cubic zinc sulphide, pressure: 10 GPa by rSCAN -> hole mass (harmonic mean over directions) 0.397 m_e; vs observed: ZnS (zincblende, F-43m) at ambient pressure: hole mass 0.59 m_e (300 K)
chalcopyrite copper aluminum telluride by PBEsol -> hole mass (harmonic mean over directions) 0.246 m_e, shear modulus (Hill average) 25.36 GPa, Young's modulus (Hill average) 66.37 GPa, elastic constant C11 79.70 GPa, elastic constant C12 46.18 GPa